DFT results

P₄Ti₇ [C2/m], (1 0 0) surface, outermost layer Ti, subsurface Ti and TiP / DFT-r2SCAN / work function 3.4 eV